Simulation summary

Formula & Symmetry & Case & observed & Functional & Remark & Result \\
\hline
ThTl4Po4 & C2/m & - & - & r2SCAN+rVV10 & - & energy above the convex hull 16 meV/atom; atomisation energy per atom 3.37 eV per atom; theoretical density 9.16 g/cm³; spin-orbit-corrected formation energy per atom -0.429 eV per atom \\
tetragonal manganese titanium oxide MnTiO4 & I-4m2, tetragonal & - & - & HSE & - & calculated bandgap 1.63 eV \\
triclinic Sn5O10P2 & P-1, triclinic & - & - & r²SCAN & - & average Bader charge of Sn 1.44 e; average Bader charge of P 3.87 e; average Bader charge of O -1.49 e \\
cubic manganese arsenide Mn5As4(210) & P-43m, cubic & - & - & r²SCAN & - & workfunction 5.02 eV \\
C4H6S3 & P21/c & - & - & r2SCAN+rVV10 shifted to the HSE06 gap & - & direct absorption onset at α = 1 μm⁻¹ 3.41 eV; calculated absorption edge offset above Eg 0.09 eV; direct absorption onset at α = 10 μm⁻¹ 3.55 eV; 589 nm absorption coefficient due to k-conserving transitions 0.00 per μm; ideal solar conversion efficiency of a 0.5 micron thick PV cell without phonon-assisted absorption 1.6 % \\
orthorhombic tantalum niobium molybdenum telluride Ta2NbMoTe8 & Imm2, orthorhombic & - & - & r2SCAN+rVV10 & - & theoretical density 8.04 g/cm³ \\
tetragonal lanthanum scandium antimonide LaScSb & I4/mmm, tetragonal & dilute Cu dopant & - & r2SCAN+rVV10 & it replaces Sb & enthalpy of solution at saturation 0.81 eV; solute misfit volume -9.4 Å³ per solute atom \\
CaMgRh2Ge2 & P4mm & - & - & r²SCAN & - & imaginary part of the interband dielectric function at 0.5 eV 25; imaginary part of the interband dielectric function at 0.75 eV 25; imaginary part of the interband dielectric function at 1 eV 25; imaginary part of the interband dielectric function at 1.25 eV 21; imaginary part of the interband dielectric function at 1.5 eV 18; imaginary part of the interband dielectric function at 2 eV 15 \\
hexagonal titanium ruthenium molybdenum nitride Ti2RuMoN4 & P-6m2, hexagonal & - & - & PET-OMAD-S (machine-learned potential) & - & mean atomic volume 9.6 Å³/atom \\
cubic ordered Ga0.75Al0.25P & P-43m, cubic & - & - & r²SCAN & - & specific heat capacity at 300 K 0.477 kJ/(kg K) \\
Sr3Ru2O7 & I4/mmm & +2% biaxial strain in the (110) plane & - & HSE & - & near-Fermi-level density of states (DOS, window half-width ≈ 0.4 eV) 0.197 states/eV per atom; degree of spin polarisation around EF -96.07 %; max. atomic spin moment ms 1.266 μ_B \\
cubic ruthenium silicide RuSi64 & P-43m, cubic & - & - & r²SCAN & - & average Bader volume of Ru 17.9 Å³; average Bader volume of Si 19.9 Å³ \\
Fr2KScI6 & Fm-3m & - & - & r2SCAN+rVV10 shifted to the HSE06 gap & - & zero-frequency electronic refractive index 1.89; electronic dielectric constant 3.59; RI at 589 nm 1.97; Abbe number 16; direct absorption onset at α = 1 μm⁻¹ 3.75 eV; calculated absorption edge offset above Eg 0.22 eV \\
triclinic C24H22Cl2CoN6O2 & P-1, triclinic & - & - & r2SCAN+rVV10 & - & number of electrons in occupied 3d states per Co atom 7.3; normalized first moment of the occupied Co 3d projected density of states about the VBM -1.85 eV; number of electrons in occupied 2p states per C atom 2.7; normalized first moment of the occupied C 2p projected density of states about the VBM -5.82 eV; number of electrons in occupied 2p states per O atom 4.7; normalized first moment of the occupied O 2p projected density of states about the VBM -3.55 eV \\
R-3m KHoS2(10-14) on I4/mmm Bi2O2Se(103) & - & - & - & r2SCAN+rVV10 & - & work of interfacial separation 1.04 J m-2; shortest distance across the interface 2.24 angstrom; interfacial dipole energy -0.219 eV \\
rhombohedral ordered GeSe0.5S0.5 & R3m, rhombohedral & at 300 K & - & r2SCAN+rVV10 & - & lattice thermal conductivity along the a axis 2.5 W/m·K; lattice thermal conductivity along the b axis 2.5 W/m·K; lattice thermal conductivity along [001] 0.36 W/m·K \\
rhombohedral In6TeO12 & R-3, rhombohedral & CB electrons & - & r2SCAN + SOC & - & thermoelectric power (TEP) at 600 K with doping of 1e+18 per cubic centimetre -386 uV/K; thermoelectric power (TEP) at 600 K with doping of 1e+19 per cubic centimetre -197 uV/K; thermoelectric power (TEP) at 600 K with doping of 1e+20 per cubic centimetre -63 uV/K \\
rhombohedral zirconium aluminum carbide Zr8Al4C11 & R-3m, rhombohedral & - & - & r²SCAN & - & bulk modulus 212 GPa \\
6H-SiC & P6_3mc, hexagonal & at 7.5 GPa & SiC (6H, P63mc): thermal conductivity = 4.9 W/(cm K) (single crystal, in the basal plane, 300 K, n-type, N impurity 1e17 per cm3, longitudinal heat flow); SiC (6H, P63mc) at ambient pressure: thermal conductivity = 5 W/(cm K), or 500 W/(m K), thermal conductivity = 273 W/(m K) (single crystal, along c, 300 K, semi-insulating) & r²SCAN & - & lowest zone-centre optic mode frequency (negative when imaginary) 147.9 1/cm; average κL at 300 K 431.4 W/m·K; κL perpendicular to c at 300 K 489.5 W/m·K; lattice thermal conductivity parallel to c (300 K) 315.3 W/m·K; κl,avg (300 K, no isotope scattering) 496.4 W/m·K \\
KNaPb2F6 & P21/c & - & - & HSE & - & calculated bandgap 4.95 eV \\
monoclinic calcium manganese silicide Ca2MnSi2 & C2/m, monoclinic & - & - & r²SCAN & - & number of electrons in occupied 3d states per Mn atom 5.6; EF-referenced center of mass of the occupied Mn 3d partial DOS -3.46 eV; number of electrons in occupied 3p states per Si atom 3.8; EF-referenced center of mass of the occupied Si 3p partial DOS -2.58 eV \\
Cu2TlAlS4 & I-4 & - & - & GGA-PBEsol & - & G_VRH 27.70 GPa; Young's modulus (Voigt–Reuss–Hill average) 74.22 GPa; second-order elastic constant C11 100.4 GPa; second-order elastic constant C12 65.24 GPa; second-order elastic constant C13 66.06 GPa; second-order elastic constant C33 98.27 GPa \\
orthorhombic V-W-Ir-Pt compound VWIrPt & Pmmm, orthorhombic & - & - & r²SCAN & - & second-order elastic constant C11 456 GPa; second-order elastic constant C12 278 GPa; second-order elastic constant C13 207 GPa; second-order elastic constant C22 457 GPa; second-order elastic constant C23 197 GPa; second-order elastic constant C33 543 GPa \\
tetragonal lithium scandium oxide LiScO2 & I4_1/amd, tetragonal & at 300 K & - & r²SCAN & - & 50% thermal conductivity accumulation frequency at 100 nm grain size 132 1/cm; 90% thermal conductivity accumulation frequency at 100 nm grain size 446 1/cm \\
rhombohedral NaVS2O8 & R-3, rhombohedral & - & - & r2SCAN+U & - & CBM effective mass 17.00 mₑ \\
tetragonal Sc-Ru-Pd compound Sc2RuPd & P4/mmm, tetragonal & - & - & r²SCAN & - & G-modulus 63.9 GPa; Young's modulus 166 GPa; Poisson ratio (ν) 0.30; theoretical density 7.27 g/cm³; B 137 GPa; universal anisotropy factor AU 0.24 \\
Cu2InGaS4 & I-4 & N on S's site & - & HSE & - & acceptor ionization energy (−/0) 0.54 eV; acceptor level (−/0) below Ec 1.13 eV \\
NiRuRhPt & I-4m2 & 99Ru Mössbauer spectrum & - & r²SCAN & - & δ(Ru) relative to metallic Ru -0.19 mm/s; e²qQ for Ru -0.03 mm/s; EFG Vzz (Ru) -0.41 ×10²¹ V/m²; asymmetry parameter of the electric field gradient at Ru 0.08 \\
cubic strontium osmium hydride Sr2OsH6(110) & Fm-3m, cubic & outermost layer 2 H, subsurface Sr2OsH2, from the bulk band edges & - & r²SCAN & - & surface ionization energy 4.35 eV \\
fcc Cu(100)/orthorhombic BaSiO3(001) interface & - & - & - & r2SCAN+rVV10 & this method failed a lab check: work of separation & work of interfacial separation 0.685 J m-2 \\
monoclinic BaI2O6 & C2/c, monoclinic & - & density = 5.23 g/cm³ (293 K), formation enthalpy = -1.207 eV/atom (monoclinic) & r²SCAN & - & energy above the convex hull 0.0 meV/atom; atomisation energy per atom 3.54 eV per atom; theoretical density 4.81 g/cm³; spin-orbit-corrected formation energy per atom -1.126 eV per atom \\
trigonal WTi2S2Se4 & P3m1, trigonal & on the lattice of Nb2WS2Se4 & - & r2SCAN+D3(BJ) & - & average distance from each atom to its closest neighbor 2.505 angstrom; average of the 6 shortest interatomic distances from the Ti site 2.532 angstrom \\